{"formula": "VP2Se6", "sg": "R3", "xc": "r2SCAN+rVV10", "volume per atom [Å³ per atom]": 24.5}
{"formula": "Cs8HI4Br3", "sg": "R-3m", "xc": "r2SCAN+rVV10", "cesium 5p occupation number per atom": 6.0, "occupied Cs 5p band center relative to the valence band maximum [eV]": -8.15, "hydrogen 1s occupation number per atom": 1.6, "occupied H 1s band center relative to the valence band maximum [eV]": -0.04, "iodine 5p occupation number per atom": 5.8, "occupied I 5p band center relative to the valence band maximum [eV]": -1.61}
{"formula": "Sc₂RhAu intermetallic", "sg": "P4/mmm, no. 123", "xc": "r2SCAN", "computed band gap in the presence of spin-orbit coupling [eV]": 0.00}
{"formula": "SrPd₂F₆ (strontium palladium fluoride)", "sg": "C2/m, no. 12", "xc": "r2SCAN+rVV10", "remark": "has imaginary modes", "minimum phonon frequency (negative if imaginary) [cm-1]": -34, "maximum phonon frequency [cm-1]": 606, "highest LO phonon frequency at Γ [cm-1]": 606}
{"formula": "V(110) on LaAlO3(10−14) (rhombohedral perovskite structure)", "xc": "r2SCAN+rVV10 with HSE06 band edges", "Schottky barrier to the conduction band [eV]": 1.21}
{"formula": "Zn₃In₂O₆ (zinc indium oxide)", "sg": "P1, no. 1", "xc": "r2SCAN", "modulus of elasticity in shear [GPa]": 45.6, "Young modulus [GPa]": 124, "Poisson's coefficient ν": 0.36, "mass per unit volume [g cm⁻³]": 6.26, "inverse volume compressibility [GPa]": 144, "A^U": 0.14}
{"formula": "CaBi₂ intermetallic", "sg": "Cmcm, no. 63", "case": "(131) slab", "xc": "r2SCAN", "E_surf [J/m^2]": 0.46}
{"formula": "In₂S₃ (indium sulfide)", "sg": "Cmc2₁, no. 36", "case": "n-type carriers", "xc": "HSE06 + SOC", "thermopower at 900 K for a doping level of 1e+18 cm⁻³ [uV/K]": -424, "thermopower at 900 K for a doping level of 1e+19 cm⁻³ [uV/K]": -232, "thermopower at 900 K for a doping level of 1e+20 cm⁻³ [uV/K]": -81}
{"formula": "CSe₂", "sg": "P4₂/mnm, no. 136", "case": "at 6 GPa", "xc": "rev-vdW-DF2", "computed E_gap [eV]": 0.75}
{"formula": "HfZrSbP", "sg": "P-3m1, no. 164", "xc": "r2SCAN", "average Bader volume per Hf atom [Å^3]": 14.4, "average Bader volume per Zr atom [Å^3]": 14.7, "average Bader volume per Sb atom [Å^3]": 31.0, "average Bader volume per P atom [Å^3]": 23.6}
{"formula": "BaLaSb₂S₆", "sg": "P2₁/c, no. 14", "xc": "r2SCAN+rVV10", "electron band mass [mₑ]": 0.70}
{"formula": "cubic CaF₂", "case": "+1.12% shear strain between [110] and [001]", "xc": "HSE06", "frequency of the lowest Γ-point optical mode (negative values denote imaginary frequencies) [cm-1]": 244.5}